{"formula": "RbCaF₃ (rubidium calcium fluoride)", "sg": "Pm3̄m", "xc": "PBEsol", "formation energy per atom [eV atom⁻¹]": -3.5}